Computed values

We ran DFT (r2SCAN) on CuZn3Ti4N8 (P1, No. 1) and found that its ρ_calc is 4.93 g cm⁻³, its signed distance to the hull of all other phases (positive above) is 111 meV per atom and its cohesive energy is 5.02 eV atom⁻¹.
We ran r²SCAN+U on MgTi2VO6 (R3, No. 146) (absolute temperature 600 K) and found that its median mean free path Λ of thermal energy carriers is 14 nm, its median group speed of heat-conducting phonon modes is 4.4 km/s and its median lifetime of heat-carrying phonons is 2.7 ps.
When ZrTa4Nb (P-3m1) is calculated with DFT (r2SCAN), the stiffness coefficient c11 is 246 GPa, the stiffness coefficient c12 is 141 GPa, the stiffness coefficient c13 is 135 GPa, the stiffness coefficient c33 is 244 GPa, the stiffness coefficient c44 is 46.4 GPa and the stiffness coefficient c14 is -7.1 GPa.
We ran r²SCAN+rVV10 on SbNS (P21/c, No. 14) and found that its mh* (∥ c) is 0.46 m0, its effective mass of holes in the b direction is 0.56 m0 and its hole effective mass along a* is 14 m0.
When barium sulphate (BaSO4) (P21/c, No. 14) is calculated with DFT (r2SCAN), the ΔE(VB1–VB2) is 0.00 eV.
We ran hybrid DFT (HSE06) on MnHf3Se7 (Pnma) and found that its calculated band gap Eg is 1.18 eV.
When Ce3CdAlS7 (P63, No. 173) is calculated with DFT (r2SCAN), the energy offset ΔE to the next same-spin valence band is 0.00 eV and the magnitude of the VBM offset between spin channels is 1.27 eV.
We ran DFT (PBEsol) on YScAl4N6 (Pm, No. 6) (uniaxial strain ε = +2.4% along [001]) and found that its cell parameter a is 5.243 angstrom, its lattice constant b is 3.036 angstrom, its c-axis lattice parameter is 7.623 angstrom, its ρ_calc is 4.459 g cm⁻³, its average nearest-neighbor distance is 2.095 angstrom and its shortest Al–X distance (X in the first shell) is 2.018 angstrom.